Computed values

crystal	symmetry	case	theory	remark	defect formation energy at mid-gap [eV]
magnesium chromate (MgCrO₄)	Cmcm	Al substituting for Mg, chemical potentials set by the host's decomposition products	r²SCAN with HSE06 band edges	further charges may be stable	0.64
beta-magnesium molybdate	C2/m	Cl substituting for O, 8j position, fractional coordinates 0.14, 0.36, 0.61, at the defect's most favourable allowed chemical potentials	r²SCAN with HSE06 band edges	-	0.68
Zn2VN3	Cmc21	interstitial N, in equilibrium with the phases into which the crystal would decompose	r²SCAN with HSE06 band edges	-	2.85
Cu₂HgGeTe₂Se₂	C2	Hg monovacancy, in the growth regime where the defect forms most readily	r²SCAN+rVV10 with HSE06 band edges	-	0.87
rhombohedral dysprosium oxyfluoride	-	F monovacancy, in the growth regime where the defect forms most readily	r²SCAN with HSE06 band edges	further charges may be stable	-1.25
yttrium carbodiimide (Y₂(CN₂)₃)	R3̄c	P substituting for N, chemical potentials set by the host's decomposition products	r²SCAN with HSE06 band edges	further charges may be stable	3.20
ordered Hg₀.₅Cd₀.₅Se₀.₅S₀.₅	R3m	Se monovacancy, in the growth regime where the defect forms most readily	r²SCAN+rVV10 with HSE06 band edges	further charges may be stable	0.92
bismuthinite (bismuth sulfide)	Pnma	Zr substituting for Bi, 4c site (0.01, 0.25, 0.17), most favorable growth conditions for this defect	r²SCAN+rVV10 with HSE06 band edges	further charges may be stable	0.06
Li₂SnSe₃ (lithium tin selenide)	Cc	Sn monovacancy, in the growth regime where the defect forms most readily	r²SCAN+rVV10 with HSE06 band edges	-	1.78
BaSr₂MgSi₂O₈	P3̄m1	Co substituting for Mg, in the growth regime where the defect forms most readily	r²SCAN with HSE06 band edges	further charges may be stable	0.31
Mg₂CdTe₃ (magnesium cadmium telluride)	Cc	Mg self-interstitial, in the growth regime where the defect forms most readily	r²SCAN+rVV10 with HSE06 band edges	further charges may be stable	1.38
Na₃BP₂	P2₁/c	Be substituting for B, in the growth regime where the defect forms most readily	r²SCAN with HSE06 band edges	further charges may be stable	0.64
BiZn2VO6	P-1	Pb on Bi's site, in the growth that favours it most	r²SCAN with HSE06 band edges	-	0.81
AgGaSiSe4	I-4	Ga on Si's site, in the growth that favours it most	r²SCAN+rVV10 with HSE06 band edges	further charges may be stable	-0.17
Cu2MgSiSe3S	Cm	N on Se's site, site 4b at 0.12 0.23 0.74, in the growth that favours it most	r²SCAN with HSE06 band edges	further charges may be stable	2.16
Dy2O3	P-3m1	Ca on Dy's site, in the growth that favours it most	r²SCAN with HSE06 band edges	-	-0.58
AgMgAsO₄	I4̄	Ag monovacancy, chemical potentials set by the host's decomposition products	r²SCAN with HSE06 band edges	further charges may be stable	0.77
potassium calcium fluoride (KCaF₃)	Pnma	Ca on the K site, in the growth regime where the defect forms most readily	r²SCAN with HSE06 band edges	further charges may be stable	-2.03
ordered CdSe₀.₅S₀.₅	P4̄m2	Nd substituting for Cd, in the growth regime where the defect forms most readily	r²SCAN+rVV10 with HSE06 band edges	-	0.69
ordered Al₂CSe₀.₅S₀.₅	I4̄	B substituting for C, 2c site (0, 0.5, 0.25), most favorable growth conditions for this defect	r²SCAN with HSE06 band edges	-	1.99
Sr₃Te₂S	I4/mmm	I substituting for Te, in the growth regime where the defect forms most readily	r²SCAN+rVV10 with HSE06 band edges	further charges may be stable	-1.19
rock salt strontium sulfide	Fm3̄m	Sr monovacancy, in the growth regime where the defect forms most readily	r²SCAN+rVV10 with HSE06 band edges	-	1.52
CuInZrSe₃ (copper indium zirconium selenide)	Cmcm	Cu on the In site, in the growth regime where the defect forms most readily	r²SCAN with HSE06 band edges	-	0.26
LiN3	C2/m	C on N's site, site 2d at 0 0.5 0.5, in equilibrium with the phases into which the crystal would decompose	r²SCAN with HSE06 band edges	further charges may be stable	1.41